## trigonal molybdenum tin platinum sulfide (Mo2Sn2PtS10) (P-3m1)
r2SCAN+rVV10 results
remark: without LO-TO splitting
highest zone-center phonon frequency: 396 cm-1

## CaPdZnSn2 (I-4m2)
r²SCAN results
states at Fermi level with spin-orbit coupling: 0.36 per eV per atom

## tetragonal TiV2Pt9 intermetallic (P4/mmm), tantalum atom occupying a vanadium lattice site, 1 of 8 replaced
r²SCAN results
substitution energy: -0.91 eV

## tetragonal Ga4Al2P3As3 (P-4m2), +4.5% uniaxial deformation along [100], cell otherwise fixed
PBEsol results
remark: doubtful
static dielectric constant: 13.9

## Ag2AuGe5P6 (I-42m)
r2SCAN+rVV10 results
shear modulus: 43 GPa
Young's modulus: 109 GPa

## BaMoF5 (C2/c)
r2SCAN+U results
mean electron effective mass: 1.20 m_e

## cubic LiCaCuAl intermetallic (F-43m)
PBEsol results
shear modulus: 10 GPa
Young's modulus: 29 GPa

## tetragonal LaPd2Al2 intermetallic (P4/nmm)
r²SCAN results
formation energy: -0.89 eV/atom